Computed values

When rhombohedral Ga4B3N6P in R3m is calculated with r²SCAN, the cell volume V (hexagonal axes, Z = 3) is 418.1 Å³.
We ran r2SCAN+rVV10 on monoclinic ULaBa2S6 in P21/c and found that its volume of the unit cell (20 atoms) is 574.4 Å³.
We ran SevenNet-l3i5 (machine-learned potential) on trigonal InPbCsBr6 in P312 and found that its volume of the unit cell (Z = 1) is 403.3 Å³.
We ran PBE+U on triclinic V2CdP4O14 in P-1 and found that its unit-cell volume (Z = 1) is 264.0 Å³.
We ran MACE-MPA-0 (machine-learned potential) on orthorhombic NbTi in Cmmm (remark: doubtful: it relaxed to a cell whose proportions differ from the given one's by over 8%) and found that its cell volume V (4 atoms) is 70.97 Å³ and its volume per atom is 17.74 Å³.
We ran MACE-MPA-0 (machine-learned potential) on rhombohedral Sn2AsSe in R-3m and found that its unit cell volume (hexagonal axes) is 307.5 Å³ and its number of atoms in the cell is 12.
We ran r2SCAN+rVV10 on ScInS3 in Cmc21 and found that its unit cell volume (20 atoms) is 465.8 Å³.
When monoclinic IrLi2Na2O4 in C2/m is calculated with r²SCAN, the unit-cell volume is 200.4 Å³ and the number of atoms in the cell is 18.
When orthorhombic Ga2Al3CuO8 in Imm2 is calculated with HSE, the cell volume is 270.2 Å³ and the number of atoms in the cell is 28.
We ran r²SCAN on TlTa2S4 in P21/m and found that its unit cell volume (Z = 2) is 321.9 Å³.
We ran PBE+D3(BJ) on rhombohedral ScSbSeTe2 in R3m and found that its unit cell volume (hexagonal axes, Z = 3) is 416.1 Å³ and its volume per atom is 27.74 Å³.
We ran PBE+D3 on tetragonal PbCsHBr2 in P4/mmm and found that its cell volume (Z = 1) is 173.8 Å³.
We ran HSE12s on tetragonal CdZnCa8Ba2 in I4/mmm and found that its volume of the unit cell (24 atoms) is 1008 Å³.
We ran SevenNet-0 (machine-learned potential) on trigonal RhRb3F6 in P-3m1 and found that its unit cell volume (10 atoms) is 235.5 Å³.
When hexagonal Ti2MgB6 in P6/mmm is calculated with GGA-PBE, the volume of the conventional unit cell is 80.37 Å³ and the number of atoms in the cell is 9.
We ran HISS+SOC on tetragonal In4TaHf in P4/mmm and found that its unit-cell volume (Z = 1) is 132.7 Å³.
We ran PET-MAD-S 1.6+D3(BJ) (machine-learned potential) on rhombohedral Zr2HfS3Se3 in R3 and found that its cell volume V (hexagonal axes) is 644.9 Å³ and its number of formula units Z is 3.
We ran MACE-MPA-0 (machine-learned potential) on HfTiSi4 in Amm2 and found that its cell volume V (12 atoms) is 182.7 Å³ and its volume per atom is 15.23 Å³.
When hexagonal Hg2Y in P6/mmm is calculated with r²SCAN, the unit cell volume (Z = 1) is 72.01 Å³.
When orthorhombic TaIrO5 in Pnma is calculated with r2SCAN+rVV10, the unit-cell volume is 283.9 Å³, the number of atoms in the cell is 28 and the volume per atom is 10.14 Å³.
We ran TM on rhombohedral HfKTe2 in R3m and found that its unit cell volume (hexagonal axes, Z = 3) is 358.7 Å³.
We ran GGA-PBE on Ge2CSe6 in C222 and found that its volume of the conventional unit cell (18 atoms) is 565.0 Å³.
When monoclinic Ag2KCs3As2 in Pm is calculated with HSE, the volume of the conventional unit cell is 289.3 Å³, the number of formula units Z is 1 and the volume per atom is 36.16 Å³.
We ran GGA-PBEsol on rhombohedral BiSnInAg3 in R3 and found that its unit-cell volume (hexagonal axes) is 391.4 Å³ and its number of atoms in the cell is 18.